Computed values

Within PBEsol, CdAsP (C2) is found to have a formation energy per atom of -0.07 eV/atom.
Within r2SCAN+rVV10, antimony-121 Mössbauer spectra of HgBiSb (C2/m) is found to have a δ(Sb) relative to InSb of -1.80 mm/s, a quadrupolar coupling constant at the Sb nucleus of -1.48 mm/s, an EFG V_zz (Sb) of 3.38 ×10²¹ V/m² and a (V_xx − V_yy)/V_zz at the Sb site of 0.09.
Within r2SCAN+rVV10, La3ZnO (Cmcm) is found to have a D(E_F) of 0.66 per eV per atom.
Within a learned potential, on a structure that the potential relaxed and DFT didn't, LaCoC (P4_2/mmc) is found to have a MLIP-relaxed volume (no DFT relaxation) of 17.26 A^3/atom, a MLIP formation energy (MLIP-relaxed structure, no DFT relaxation) of -0.190 eV/atom and a ΔE_MLIP vs. competing phases (MLIP-relaxed, not DFT-relaxed) of 51 meV per atom.